DFT results

La3Co3Zn in Cmcm / r2SCAN / conventional cell volume 605.9 Å³ / number of atoms in the cell 28
BaSr4Ti8Sn3O24 in Pmmm / r2SCAN / conventional cell volume 482.0 Å³ / number of formula units Z 1 / volume per atom 12.05 Å³
CaPt2AlSi in P4/nmm / r2SCAN / conventional cell volume 179.1 Å³ / number of atoms in the cell 10 / volume per atom 17.91 Å³
half-Heusler LiCdP / PBEsol / conventional cell volume 220.7 Å³ / number of formula units Z 4 / volume per atom 18.39 Å³
Ni5FeO4(BO3)2 in Pmc2_1 / r2SCAN+U / conventional cell volume 333.4 Å³ / number of atoms in the cell 36
In2AlSb3 in I-4m2 / PBEsol / conventional cell volume (12 atoms) 390.9 Å³ / volume per atom 32.58 Å³
Sc2MgHf in P-6m2 / r2SCAN / conventional cell volume (4 atoms) 95.68 Å³ / volume per atom 23.92 Å³
InHSe in P-1 / HSE06+D3(BJ) / conventional cell volume 139.2 Å³ / number of formula units Z 2
KThBe2As3 in I4mm / PBE / conventional cell volume 302.4 Å³ / number of formula units Z 2 / volume per atom 21.60 Å³
Co3Pt2Si10 in I4/mmm / PBEsol / conventional cell volume (Z = 2) 412.3 Å³
CSi9 in Cm / GFN1-xTB (tight binding) / conventional cell volume (Z = 2) 387.3 Å³
scheelite-type ScVO4 in I41/a / PET-OMAD-S+D3(BJ) (machine-learned potential) / conventional cell volume 241.9 Å³ / number of atoms in the cell 24 / volume per atom 10.08 Å³
tellurium(IV) oxide (TeO2) in P2_12_12_1 / r2SCAN+rVV10 / conventional cell volume (12 atoms) 181.7 Å³ / volume per atom 15.14 Å³
Sr2CuSbO6 in Fm-3m / PBEsol / conventional cell volume (40 atoms) 489.2 Å³
Mg2Hg2SSe3 in P3m1 / PET-OMAD-S (machine-learned potential) / conventional cell volume 212.4 Å³ / number of atoms in the cell 8
Ag2HgSiTe4 in I-42m / SevenNet-l3i5 (machine-learned potential) / conventional cell volume (16 atoms) 523.6 Å³ / volume per atom 32.73 Å³
Ti3Mo3C2N4 in P3m1 / optB86b-vdW / conventional cell volume (Z = 1) 120.5 Å³
Pb2CdSe3 in Immm / r2SCAN / conventional cell volume (Z = 2) 327.8 Å³
hafnium titanate (HfTiO4) in Cmmm / HSE06 / conventional cell volume (12 atoms) 135.9 Å³
Al5SeS4 in Immm / r2SCAN / conventional cell volume 355.5 Å³ / number of formula units Z 2
V4SiSe4S4 in F-43m / r2SCAN+rVV10 / conventional cell volume (52 atoms) 1002 Å³
NiOs2O6 in R3 / r2SCAN+U / conventional cell volume (hexagonal axes, 27 atoms) 297.8 Å³
titanium trisulphide (TiS3) in P2_1/m / rev-vdW-DF2 / conventional cell volume 147.1 Å³ / number of atoms in the cell 8 / volume per atom 18.39 Å³
CdBeSSe in Pmn21 / r2SCAN / conventional cell volume (8 atoms) 167.0 Å³